{"compound": "NaMnVCl6", "space_group": "P-31c", "method": "r2SCAN+U", "site-projected magnetic moment of Mn [Bohr magnetons]": 4.50, "site-projected magnetic moment of V [Bohr magnetons]": 1.77}
{"compound": "D022 TaNi3", "space_group": "I4/mmm", "system": "-3.6% biaxial strain in the (001) plane, other dimensions held", "method": "EAM (force field)", "lowest zone-centre optic mode frequency (negative when imaginary) [cm-1]": 177.9}
{"compound": "anatase TiO2", "space_group": "I41/amd", "system": "Au_i", "method": "hybrid DFT (HSE06)", "E(3+/+) - E_VBM [eV]": 2.52, "E_CBM - E(3+/+) [eV]": 1.14}
{"compound": "Bi2GaTaO7", "space_group": "Imma", "method": "hybrid DFT (HSE06)", "theoretical lowest direct bandgap [eV]": 3.27, "theoretical band gap with SOC [eV]": 2.70, "theoretical minimum direct band gap with spin-orbit coupling [eV]": 2.81}
{"compound": "C13H8CuN7S", "space_group": "P21/m", "method": "hybrid DFT (HSE06)", "theoretical lowest direct bandgap [eV]": 1.35, "theoretical band gap with SOC [eV]": 1.35}
{"compound": "VAlB", "space_group": "Cmcm", "method": "DFT (r2SCAN)", "remark": "the magnetic order is undecided", "magnetic moment per atom [μB/atom]": 0.08}
{"compound": "Sr2ZnS3", "space_group": "Pnma", "method": "DFT (r2SCAN)", "C11 [GPa]": 78.8, "C12 [GPa]": 33.3, "C13 [GPa]": 39.2, "C22 [GPa]": 106, "C23 [GPa]": 27.5, "C33 [GPa]": 88.4}
{"compound": "(010)-oriented MnBiS2Cl surface", "space_group": "Pnma", "system": "7.7 Å film", "method": "DFT (PBEsol)", "remark": "not the ground state", "surface ionization energy [eV]": 4.98}
{"compound": "V4WMn3", "space_group": "P4/mmm", "method": "DFT (r2SCAN)", "Mn-projected spin moment magnitude from a calculation with spin-orbit coupling [Bohr magnetons]": 2.70}
{"compound": "PbBi6O4(PO4)4", "space_group": "P-1", "system": "electrons in the conduction band", "method": "HSE06 with spin–orbit coupling", "thermopower at 600 K for a doping level of 1e+18 cm⁻³ [uV/K]": -674, "thermopower at 600 K for a doping level of 1e+19 cm⁻³ [uV/K]": -475, "thermopower at 600 K for a doping level of 1e+20 cm⁻³ [uV/K]": -279, "thermopower at 600 K for a doping level of 1e+21 cm⁻³ [uV/K]": -93}
{"compound": "Ba7Bi4O", "space_group": "C2/m", "system": "holes", "method": "HSE06 with spin–orbit coupling", "maximum power factor divided by relaxation time at 300 K [×10¹⁰ W/(m K² s)]": 6.2, "maximum power factor divided by relaxation time at 600 K [×10¹⁰ W/(m K² s)]": 6.2, "maximum power factor divided by relaxation time at 900 K [×10¹⁰ W/(m K² s)]": 5.7}
{"compound": "β-Si3N4", "space_group": "P63/m", "system": "H_i-Ge_Si associate", "method": "hybrid DFT (HSE06)", "remark": "some electrons of Ge_Si–H_i(-3) may be the host's own", "pair binding energy for Ge_Si²⁻ + H_i⁻ ⇌ (Ge_Si-H_i)³⁻ (positive if bound) [eV]": -0.86}
{"compound": "BaAu3Al2", "space_group": "Cmcm", "method": "DFT (r2SCAN)", "C44 [GPa]": 39.8, "C55 [GPa]": 27.2, "C66 [GPa]": 33.9}
{"compound": "ordered Ba1.5Sr1.5SbN", "space_group": "P63/mmc", "system": "holes", "method": "HSE06 with spin–orbit coupling", "thermopower at 300 K for a doping level of 1e+18 cm⁻³ [uV/K]": 346, "thermopower at 300 K for a doping level of 1e+19 cm⁻³ [uV/K]": 174, "thermopower at 300 K for a doping level of 1e+20 cm⁻³ [uV/K]": 70}
{"compound": "rock-salt TiC", "system": "holes", "method": "r2SCAN with spin–orbit coupling", "remark": "The undoped crystal's own electrons and holes change the coefficient by 10 μV/K or more up to 10²¹ per cm³ at 300 K, up to 10²¹ at 600 K and up to 10²¹ at 900 K, and the second set's often at heavier doping and lower temperature too. Those values, of which some even have their sign reversed, hang on the overlap, and on giving electrons and holes the same relaxation time. r2SCAN can close a real gap. HSE06 gives these bands no gap", "thermopower at 900 K for a doping level of 1e+18 cm⁻³ [uV/K]": -12, "thermopower at 900 K for a doping level of 1e+19 cm⁻³ [uV/K]": -12, "thermopower at 900 K for a doping level of 1e+20 cm⁻³ [uV/K]": -11, "thermopower at 900 K for a doping level of 1e+21 cm⁻³ [uV/K]": -6}
{"compound": "MnSnS3", "space_group": "Pnma", "system": "at 300 K", "method": "r2SCAN+rVV10", "remark": "metallic, and in good metals electrons carry most of the heat; the lattice part leaves out scattering by electrons, so may be too high", "lattice thermal conductivity along the a axis [W/(m K)]": 0.88, "lattice thermal conductivity along the b axis [W/(m K)]": 4.1, "c-axis phonon thermal conductivity kph [W/(m K)]": 0.58}
{"compound": "K2LiBO3", "space_group": "C2", "method": "DFT (r2SCAN)", "ν of the strongest IR band [cm-1]": 1148, "band strength A of the most intense IR absorption [km/mol]": 673, "combined IR intensity of all vibrational modes [km/mol]": 3356, "highest polar LO phonon frequency [cm-1]": 1335}
{"compound": "Li2SiTeSe2", "space_group": "Cmc21", "method": "r2SCAN+rVV10", "crystallographic density Dx [g/cm3]": 3.66, "formation energy ΔEcp relative to the most competing phases [meV atom⁻¹]": 18, "cohesive energy (E_coh) [eV atom⁻¹]": 3.53}
{"compound": "YMn3Al4O12", "space_group": "Im-3", "method": "r2SCAN+U", "AFM ordering temperature (TN) [K]": 21, "TMF [K]": 39, "Curie–Weiss temperature [K]": -55, "magnon energy bandwidth [meV]": 5.4, "max. magnon speed [km/s]": 1.5}
{"compound": "Ti3Al(0001) on top of As(0001)", "method": "r2SCAN+rVV10", "work of separation per unit area [J m-2]": 2.35, "smallest cross-interface atomic separation [Å]": 2.41, "work function of Ti3Al minus that of As [eV]": -0.09}
{"compound": "Li6ZnO4", "space_group": "P42/nmc", "method": "DD-RSH-CAM with spin-orbit coupling", "theoretical band gap [eV]": 7.78}
{"compound": "MgZn2P2", "space_group": "P-3m1", "system": "electrons in the conduction band", "method": "r2SCAN with spin–orbit coupling", "remark": "The undoped crystal's own electrons and holes change the coefficient by 10 μV/K or more up to 10¹⁸ per cm³ at 900 K, and the second set's often at heavier doping and lower temperature too. Those values hang on the gap, and on giving electrons and holes the same relaxation time. r2SCAN usually makes a gap too narrow. HSE06 gives these bands a gap of 1.22 eV", "maximum S²σ/τ at 300 K for abs(S) ≥ 100 μV/K [×10¹⁰ W/(m K² s)]": 14}
{"compound": "Zr5Mo", "space_group": "Cmmm", "method": "hybrid DFT (HSE06)", "formation enthalpy [eV atom⁻¹]": 0.03}
{"compound": "BeCd3S2Se2", "space_group": "R3m", "method": "PET-OMAD-S (machine-learned potential)", "remark": "without LO-TO splitting", "top zone-centre optical mode [cm-1]": 583}